Calculated properties

[hybrid DFT (HSE06)] triclinic C₁₀H₁₅Cl₂CrO in P1̄: calculated energy gap = 2.64 eV
[hybrid DFT (HSE06)] trigonal HfTi₃Si₂C₆ in P3m1, -1.5% biaxial strain parallel to (0001): calculated minimum direct band gap = 1.367 eV
[PBEsol0] monoclinic YInCl₆ in C2: median optical transition energy = 10.79 eV
[DFT (r2SCAN)] tetragonal Ru₂CuAl in P4/mmm: B0 = 231 GPa